Calculated properties

DFT (r2SCAN) predicts that HfTa5Mo4 in P4/mmm has an electric field gradient (EFG) V$_{zz}$ at hafnium nuclei of -3.38 ×10²¹ V/m², a (V$_{xx}$ − V$_{yy}$)/V$_{zz}$ at the Hf site of 0.00, an abs(C$_Q$) for Hf of 276 MHz and a highest NQR transition frequency for Hf of 59.1 MHz.
MACE-MPA-0 (machine-learned potential) gives monoclinic La$_2$Ru$_2$Ga in #15 a formation energy of -0.4 eV/atom.
DFT (r2SCAN) gives orthorhombic Li$_6$Ba$_8$Mg$_2$NF$_{23}$ in #44 a D$_{calc}$ of 5.17 g cm⁻³, a decomposition energy (negative if stable) of 45 meV atom⁻¹ and an atomization energy per atom of 4.99 eV/atom.
DFT (r2SCAN) gives Y2ScZn3 in P4/mmm an electric field gradient (EFG) V$_{zz}$ at yttrium nuclei of -1.73 ×10²¹ V/m², a (V$_{xx}$ − V$_{yy}$)/V$_{zz}$ at the Y site of 0.00, an electric field gradient (EFG) V$_{zz}$ at scandium nuclei of 0.92 ×10²¹ V/m², a (V$_{xx}$ − V$_{yy}$)/V$_{zz}$ at the Sc site of 0.00, an abs(C$_Q$) for Sc of 4.92 MHz and a highest NQR transition frequency for Sc of 1.05 MHz.
hybrid DFT (HSE06) predicts that cubic Rb$_2$GeCl$_6$ in #225 has a calculated direct gap E$_g$^dir of 3.26 eV and a calculated band gap including spin-orbit coupling of 3.24 eV.
r2SCAN+rVV10 gives CaLaY2As4 in P2/m an interband contribution to ε$_2$ at 0.5 eV of 16, an interband contribution to ε$_2$ at 0.75 eV of 18, an interband contribution to ε$_2$ at 1 eV of 11, an interband contribution to ε$_2$ at 1.25 eV of 10, an interband contribution to ε$_2$ at 1.5 eV of 8.4 and an interband contribution to ε$_2$ at 2 eV of 6.3.
DFT (r2SCAN) predicts that hexagonal Sm$_3$WO$_6$(BO$_3$) in #173 (absolute temperature 300 K) has a phonon thermal conductivity along the a axis of 2.8 W/mK, a κ$_L$ along b of 2.8 W/mK and a lattice thermal conductivity κ$_l$ in the c direction of 3.2 W/mK.
vdW-DF-cx predicts that a sheet of CaMgP2Se6 in R3 (3 layers) has a conduction band minimum below the vacuum level of 3.8 eV.
DFT (r2SCAN) gives orthorhombic MnRh$_2$Al$_8$ in #71 a volume per atom of 15 Å³/atom.
DFT (r2SCAN) predicts that tetragonal La$_8$Ge$_5$Te in #82 has a bulk modulus −V(∂P/∂V) of 49.8 GPa.
DFT (r2SCAN) predicts that monoclinic Pb$_2$As$_3$O$_6$Br in #11 has a static k value of 26.
DFT (r2SCAN) predicts that AgPd2S3 in P-3m1 (at 600 K) has a cubic-to-harmonic force ratio in percent at classical thermal displacements of 25, a percentage contribution of four-phonon processes to the scattering of heat-carrying phonons of 29 and a coherences' conductivity κ$_C$ as a percentage of total lattice thermal conductivity of 28.